DFT results

## K2Bi(CO3)(PO4) in P21/m, No. 11
r2SCAN results
electrons per atom (filled shells, K 3p): 6.0
band centre from the valence band top (filled shells, K 3p): -11.57 eV
electrons per atom (filled shells, Bi 6s): 1.8
band centre from the valence band top (filled shells, Bi 6s): -8.38 eV
electrons per atom (filled shells, Bi 6p): 1.3
band centre from the valence band top (filled shells, Bi 6p): -4.02 eV

## La3Pd2Zn4 in C2/m, No. 12
r2SCAN results
electrons per atom (filled shells, Zn 3d): 9.9
band centre from the Fermi level (filled shells, Zn 3d): -7.42 eV

## Co5Ni2Pt in Pmmn, No. 59
r2SCAN results
electrons per atom (filled shells, Co 3d): 7.7
band centre from the Fermi level (filled shells, Co 3d): -2.81 eV
electrons per atom (filled shells, Ni 3d): 8.8
band centre from the Fermi level (filled shells, Ni 3d): -2.33 eV
electrons per atom (filled shells, Pt 5d): 9.0
band centre from the Fermi level (filled shells, Pt 5d): -4.39 eV

## CaAgSb2 in P4/nmm
r2SCAN+rVV10 results
electrons per atom (filled shells, Ag 4d): 9.8
band centre from the Fermi level (filled shells, Ag 4d): -4.88 eV
electrons per atom (filled shells, Sb 5s): 1.8
band centre from the Fermi level (filled shells, Sb 5s): -9.07 eV
electrons per atom (filled shells, Sb 5p): 3.9
band centre from the Fermi level (filled shells, Sb 5p): -2.44 eV

## Er4PdGa12 in Im-3m, No. 229
r2SCAN results
electrons per atom (filled shells, Ga 4p): 2.0
band centre from the Fermi level (filled shells, Ga 4p): -3.60 eV

## BaAuInGe2 in I4mm, No. 107
r2SCAN results
electrons per atom (filled shells, Ba 5p): 6.0
band centre from the Fermi level (filled shells, Ba 5p): -13.71 eV
electrons per atom (filled shells, Au 5d): 9.6
band centre from the Fermi level (filled shells, Au 5d): -5.03 eV
electrons per atom (filled shells, In 5s): 1.3
band centre from the Fermi level (filled shells, In 5s): -5.59 eV

## C8H5N5 in P-1, No. 2
r2SCAN+rVV10 results
electrons per atom (filled shells, C 2p): 2.5
band centre from the valence band top (filled shells, C 2p): -4.88 eV
electrons per atom (filled shells, H 1s): 0.7
band centre from the valence band top (filled shells, H 1s): -5.31 eV
electrons per atom (filled shells, N 2p): 3.4
band centre from the valence band top (filled shells, N 2p): -3.15 eV

## PdAu8Sn2 in Immm
r2SCAN results
electrons per atom (filled shells, Sn 5p): 2.7
band centre from the Fermi level (filled shells, Sn 5p): -4.07 eV

## In2NCl2 in C2/m, No. 12
r2SCAN+rVV10 results
electrons per atom (filled shells, In 5s): 1.6
band centre from the valence band top (filled shells, In 5s): -3.54 eV
electrons per atom (filled shells, In 5p): 0.9
band centre from the valence band top (filled shells, In 5p): -3.44 eV
electrons per atom (filled shells, N 2p): 3.0
band centre from the valence band top (filled shells, N 2p): -7.03 eV

## IrSnBi in F-43m, No. 216
r2SCAN results
electrons per atom (filled shells, Ir 5d): 8.2
band centre from the Fermi level (filled shells, Ir 5d): -2.81 eV
electrons per atom (filled shells, Sn 5s): 1.5
band centre from the Fermi level (filled shells, Sn 5s): -7.60 eV
electrons per atom (filled shells, Sn 5p): 2.5
band centre from the Fermi level (filled shells, Sn 5p): -3.72 eV

## Hg3GaI in P1
r2SCAN+rVV10 results
electrons per atom (filled shells, Hg 5d): 10
band centre from the Fermi level (filled shells, Hg 5d): -6.99 eV
electrons per atom (filled shells, Ga 4s): 1.6
band centre from the Fermi level (filled shells, Ga 4s): -5.76 eV
electrons per atom (filled shells, Ga 4p): 2.1
electrons per atom (filled shells, I 5p): 5.4

## Ni3RuIr3 in P63/m, No. 176
r2SCAN results
electrons per atom (filled shells, Ni 3d): 8.8
band centre from the Fermi level (filled shells, Ni 3d): -2.12 eV
electrons per atom (filled shells, Ru 4d): 7.2
band centre from the Fermi level (filled shells, Ru 4d): -3.77 eV
electrons per atom (filled shells, Ir 5d): 7.9
band centre from the Fermi level (filled shells, Ir 5d): -3.93 eV

## SrPtAl in P4/nmm, No. 129
r2SCAN results
electrons per atom (filled shells, Pt 5d): 9.2
band centre from the Fermi level (filled shells, Pt 5d): -3.63 eV
electrons per atom (filled shells, Al 3p): 2.2
band centre from the Fermi level (filled shells, Al 3p): -3.60 eV

## C4H22Cl3O10Pr in P-1, No. 2
r2SCAN+rVV10 results
electrons per atom (filled shells, Pr 5d): 1.1
band centre from the valence band top (filled shells, Pr 5d): -3.36 eV
electrons per atom (filled shells, H 1s): 0.5
band centre from the valence band top (filled shells, H 1s): -5.81 eV
electrons per atom (filled shells, C 2p): 2.6
band centre from the valence band top (filled shells, C 2p): -4.83 eV

## Pd2AuIn2 in P4/mbm
r2SCAN results
electrons per atom (filled shells, In 5p): 2.1
band centre from the Fermi level (filled shells, In 5p): -3.49 eV

## Cu2FeO4 in Pm, No. 6
r2SCAN+U results
electrons per atom (filled shells, Cu 3d): 9.1
band centre from the valence band top (filled shells, Cu 3d): -4.26 eV
electrons per atom (filled shells, Fe 3d): 5.6
band centre from the valence band top (filled shells, Fe 3d): -5.89 eV
electrons per atom (filled shells, O 2p): 5.1
band centre from the valence band top (filled shells, O 2p): -3.26 eV

## NaLiPtF6 in P-31c, No. 163
r2SCAN results
electrons per atom (filled shells, Pt 5d): 7.4
band centre from the valence band top (filled shells, Pt 5d): -3.14 eV
electrons per atom (filled shells, F 2p): 5.6
band centre from the valence band top (filled shells, F 2p): -3.33 eV

## SbTe3 in C2/m, No. 12
r2SCAN+rVV10 results
electrons per atom (filled shells, Sb 5s): 1.9
band centre from the Fermi level (filled shells, Sb 5s): -9.16 eV
electrons per atom (filled shells, Sb 5p): 3.1
band centre from the Fermi level (filled shells, Sb 5p): -3.37 eV
electrons per atom (filled shells, Te 5s): 1.9
band centre from the Fermi level (filled shells, Te 5s): -11.57 eV

## Na2Y2PaS6 in C2/m, No. 12
r2SCAN+rVV10 results
electrons per atom (filled shells, Y 4d): 1.7
electrons per atom (filled shells, Pa 6d): 2.4
electrons per atom (filled shells, Pa 5f): 1.8
band centre from the valence band top (filled shells, Pa 5f): -1.36 eV
electrons per atom (filled shells, S 3p): 4.7
band centre from the valence band top (filled shells, S 3p): -3.61 eV

## SrInGe in P63/mmc
r2SCAN results
electrons per atom (filled shells, Ge 4p): 3.4
band centre from the Fermi level (filled shells, Ge 4p): -2.60 eV

## C12H20N14Ni in P-1
r2SCAN+rVV10 results
electrons per atom (filled shells, H 1s): 0.6
band centre from the valence band top (filled shells, H 1s): -6.68 eV

## Y2Sc4Si3O2 in I4/mmm, No. 139
r2SCAN results
electrons per atom (filled shells, Y 4d): 1.9
band centre from the Fermi level (filled shells, Y 4d): -2.60 eV
electrons per atom (filled shells, Sc 3d): 1.7
band centre from the Fermi level (filled shells, Sc 3d): -2.97 eV
electrons per atom (filled shells, Si 3p): 3.4
band centre from the Fermi level (filled shells, Si 3p): -2.31 eV

## V6Rh5Pd in Pm
r2SCAN results
electrons per atom (filled shells, V 3d): 3.8
band centre from the Fermi level (filled shells, V 3d): -2.13 eV
electrons per atom (filled shells, Rh 4d): 8.2
band centre from the Fermi level (filled shells, Rh 4d): -3.39 eV
electrons per atom (filled shells, Pd 4d): 9.1
band centre from the Fermi level (filled shells, Pd 4d): -4.15 eV

## CaNb3S6 in P6322, No. 182
r2SCAN results
electrons per atom (filled shells, Nb 4d): 4.1
electrons per atom (filled shells, S 3p): 4.6
band centre from the Fermi level (filled shells, S 3p): -3.56 eV